Simulation summary

spinel Cr2CdO4 by harmonic phonons (r²SCAN, with PBEsol+U's Born charges) -> r2SCAN ratio of the top to the bottom of the first phonon gap (1 if gapless) 1.06, zero-point energy (ZPE) calculated with r2SCAN 71.0 meV atom⁻¹, DFT (r2SCAN) vibrational entropy at T = 298 K 119.7 J/(mol K), harmonic heat capacity at 298 K by r2SCAN 129.5 J/(mol K)
ScMn6Sn6 in P6/mmm by r²SCAN -> energy above the ground-state hull 3 meV atom⁻¹, total density of states (TDOS) at EF 0.54 per eV per atom, bare Sommerfeld coefficient 16.6 mJ/(mol K²), density 7.41 g/cc, formation energy per atom including spin-orbit coupling -0.152 eV per atom
NbB4 in C2/m by PBEsol+DMFT -> electronic specific heat coefficient Cel/T 3.750 mJ/(mol K²)
CuRh6Cr5 in Immm by r²SCAN -> E_coh 4.62 eV per atom, total density of states (TDOS) at EF 0.85 per eV per atom, bare Sommerfeld coefficient 24.1 mJ/(mol K²), density 9.70 g/cc
CoFeV in I4mm by r²SCAN -> energy above the ground-state hull 83 meV atom⁻¹, E_coh 4.79 eV per atom, total density of states (TDOS) at EF 0.77 per eV per atom, bare Sommerfeld coefficient 5.46 mJ/(mol K²), density 7.64 g/cc
CrPd3Se4 in P-43m by r²SCAN -> energy above the ground-state hull 207 meV atom⁻¹, E_coh 3.54 eV per atom, total density of states (TDOS) at EF 0.79 per eV per atom, bare Sommerfeld coefficient 14.96 mJ/(mol K²), density 5.86 g/cc
YFe4Sn6 in I-42m by PBEsol+DMFT -> electronic specific heat coefficient Cel/T 78.65 mJ/(mol K²)
SnZnTi in Amm2 by r²SCAN -> energy above the ground-state hull 62 meV atom⁻¹, E_coh 3.36 eV per atom, total density of states (TDOS) at EF 0.44 per eV per atom, bare Sommerfeld coefficient 3.12 mJ/(mol K²), density 7.26 g/cc, formation energy per atom including spin-orbit coupling -0.224 eV per atom
eta2-AlCu in C2/m by r²SCAN -> 50 K vibrational entropy 3.0 J/(mol K), 100 K vibrational entropy 14.4 J/(mol K), 200 K vibrational entropy 37.8 J/(mol K), 298 K vibrational entropy 55.0 J/(mol K), 600 K vibrational entropy 88.2 J/(mol K), 1000 K vibrational entropy 113.2 J/(mol K)
CaSO4 in P6422 by r²SCAN -> Cv(50 K) 18.0 J/(mol K), Cv(100 K) 47.4 J/(mol K), Cv(200 K) 79.2 J/(mol K), Cv(298 K) 98.4 J/(mol K), Cv(600 K) 128.4 J/(mol K), Cv(1000 K) 141.0 J/(mol K); vs lab value: heat capacity = 23.67 cal/(mol K) (soluble β, 298 K)
Fe5Ta4Ti in P4/mmm, -2.4% biaxial strain parallel to (001) by PBEsol+DMFT -> electronic specific heat coefficient Cel/T 61.65 mJ/(mol K²)
AgInS2 in R-3m, element: Ag by r²SCAN, harmonic, at constant volume -> harmonic heat capacity at 298 K by r2SCAN 94.8 J/(mol K)
PtFe4Cr in F-43m by r²SCAN -> energy above the ground-state hull 93 meV atom⁻¹, E_coh 4.71 eV per atom, total density of states (TDOS) at EF 0.51 per eV per atom, bare Sommerfeld coefficient 7.20 mJ/(mol K²), density 10.12 g/cc, formation energy per atom including spin-orbit coupling -0.071 eV per atom
GaScO3 in C2/m by r²SCAN, harmonic, at constant volume -> harmonic heat capacity at 298 K by r2SCAN 92.5 J/(mol K)
D019 Al3Ti by PET-OMAD-S (machine-learned potential) -> lowest q = 0 optical phonon frequency ν_opt (minus sign if imaginary) 94.25 cm^-1, isotropically averaged linear thermal expansion coefficient (TEC) at room temperature 7.770 ppm/K, basal-plane linear expansion coefficient α⊥ at room temperature 8.289 ppm/K, linear thermal expansivity along c at room temperature 6.730 ppm/K, mean Gruneisen parameter ⟨γ⟩ (300 K) 0.937, Cp at room temperature 88.76 J/(mol K); vs lab value: Al3Ti (I4/mmm): linear thermal expansion coefficient = 14 10⁻⁶/K; Al3Ti (I4/mmm): linear thermal expansion coefficient = 10.65 10⁻⁶/K (293 to 1143 K), heat capacity = 98.38 J/(mol K) (298 K)
GaTi3N4 in Pm-3m by GGA-PBEsol -> isotropically averaged linear thermal expansion coefficient (TEC) at room temperature 8.211 ppm/K, mean Gruneisen parameter ⟨γ⟩ (300 K) 1.933, Cp at room temperature 157.36 J/(mol K), S(298.15 K) 140.32 J/(mol K)
Tb3SbO7 in Cmcm by r²SCAN -> 50 K vibrational entropy 21 J/(mol K), 100 K vibrational entropy 67 J/(mol K), 200 K vibrational entropy 161 J/(mol K), 298 K vibrational entropy 239 J/(mol K), 600 K vibrational entropy 406 J/(mol K), 1000 K vibrational entropy 540 J/(mol K)
Zn14AgPd in P4/mmm by r²SCAN -> energy above the ground-state hull 46 meV atom⁻¹, E_coh 1.80 eV per atom, total density of states (TDOS) at EF 0.28 per eV per atom, bare Sommerfeld coefficient 10.6 mJ/(mol K²), density 8.27 g/cc
Hf3Pd2Zn7 in R-3m by r²SCAN -> energy above the ground-state hull 52 meV atom⁻¹, E_coh 3.48 eV per atom, total density of states (TDOS) at EF 0.53 per eV per atom, bare Sommerfeld coefficient 15.0 mJ/(mol K²), density 10.52 g/cc, formation energy per atom including spin-orbit coupling -0.349 eV per atom
CuScSb2 in P4/nmm by r²SCAN -> energy above the ground-state hull 57 meV atom⁻¹, E_coh 3.76 eV per atom, total density of states (TDOS) at EF 0.33 per eV per atom, bare Sommerfeld coefficient 3.16 mJ/(mol K²), density 6.97 g/cc, formation energy per atom including spin-orbit coupling -0.502 eV per atom
ordered Ge0.5Si0.5O2 in I-4 by r²SCAN -> Cv(50 K) 7.8 J/(mol K), Cv(100 K) 19.2 J/(mol K), Cv(200 K) 36.6 J/(mol K), Cv(298 K) 48.0 J/(mol K), Cv(600 K) 64.2 J/(mol K), Cv(1000 K) 70.5 J/(mol K)
AlGa2Au4La in R-3m by r²SCAN -> energy above the ground-state hull 84 meV atom⁻¹, E_coh 3.88 eV per atom, total density of states (TDOS) at EF 0.34 per eV per atom, bare Sommerfeld coefficient 6.40 mJ/(mol K²), density 11.58 g/cc, formation energy per atom including spin-orbit coupling -0.533 eV per atom
Al2Pt9Zr in P4/mmm by r²SCAN -> energy above the ground-state hull 3 meV atom⁻¹, E_coh 6.20 eV per atom, total density of states (TDOS) at EF 0.55 per eV per atom, bare Sommerfeld coefficient 15.5 mJ/(mol K²), density 17.26 g/cc, formation energy per atom including spin-orbit coupling -0.833 eV per atom
Li6MgSn2 in Pnnm by r²SCAN -> energy above the ground-state hull 38 meV atom⁻¹, E_coh 2.34 eV per atom, total density of states (TDOS) at EF 0.11 per eV per atom, bare Sommerfeld coefficient 2.43 mJ/(mol K²), density 3.13 g/cc, formation energy per atom including spin-orbit coupling -0.374 eV per atom